First-principles data

AgAlSiO4 [I-4], p-type conduction
functional: HSE06 + spin-orbit coupling
remark: The holes are so heavy that they may hop rather than move in bands, which the calculation assumes
absolute Seebeck coefficient S(T = 300 K) at doping level N = 1e+18 cm⁻³: 786 μV K⁻¹
absolute Seebeck coefficient S(T = 300 K) at doping level N = 1e+19 cm⁻³: 587 μV K⁻¹
absolute Seebeck coefficient S(T = 300 K) at doping level N = 1e+20 cm⁻³: 390 μV K⁻¹
absolute Seebeck coefficient S(T = 300 K) at doping level N = 1e+21 cm⁻³: 199 μV K⁻¹

strontium zinc rhodium oxide Sr2ZnRhO6 [I4/m]
functional: r2SCAN
Pugh ratio (K/G): 3.48
longitudinal wave velocity: 5.83 km/s
shear wave velocity: 2.66 km/s
average sound velocity: 3.00 km/s
characteristic Debye temperature Θ: 387 K
minimum lattice thermal conductivity κ_min: 1.2 W/m-K